Crystal & Space group & Method & Cell volume [Å³] & Number of formula units Z \\
\hline
TlReCl6 & F-43m & r²SCAN & 930.2 & 4 \\